{"compound": "LuF3", "space_group": "Pm-3m", "method": "optB88-vdW", "unit cell volume (Z = 1) [Å³]": 78.97}
{"compound": "potassium copper thorium sulfide KCuThS3", "space_group": "Cmcm, no. 63", "method": "r²SCAN", "unit-cell volume (24 atoms) [Å³]": 602.9, "volume per atom [Å³]": 25.12}
{"compound": "Ga2Al2BSb5", "space_group": "R3m, no. 160", "method": "LDA", "conventional cell volume (hexagonal axes, 30 atoms) [Å³]": 784.7, "volume per atom [Å³]": 26.16}
{"compound": "In4AsSb3", "space_group": "Pmm2, no. 25", "method": "LDA", "volume of the unit cell [Å³]": 257.3, "number of formula units Z": 1, "volume per atom [Å³]": 32.16}
{"compound": "zinc mercury sulfide ZnHgS2", "space_group": "I-42d, no. 122", "method": "PET-MAD-S 1.6 (machine-learned potential)", "conventional cell volume (16 atoms) [Å³]": 361.2, "volume per atom [Å³]": 22.57}
{"compound": "palladium nickel oxide PdNiO2", "space_group": "R-3m, no. 166", "method": "WC", "cell volume (hexagonal axes) [Å³]": 125.9, "number of formula units Z": 3, "volume per atom [Å³]": 10.49}
{"compound": "gadolinium cobalt antimonide Gd5CoSb2", "space_group": "Pnma, no. 62", "method": "r²SCAN+rVV10", "unit-cell volume (32 atoms) [Å³]": 861.8}
{"compound": "Hf-Cu-Ga compound HfCuGa2", "space_group": "Cmcm, no. 63", "method": "HSE12", "volume of the conventional unit cell [Å³]": 254.5, "number of formula units Z": 4}